Simulation summary

r2SCAN+rVV10 shifted to the HSE06 gap gives Ag2BaSiSe4 [I222, orthorhombic] a long-wavelength refractive index of 2.56, an ε∞ of 6.55, a refractive index at 589 nm of 2.77, a birefringence in the long-wavelength limit of 0.165, a birefringence at 589 nm of 0.229 and a direct optical absorption onset E_onset at 1 μm⁻¹ of 2.58 eV.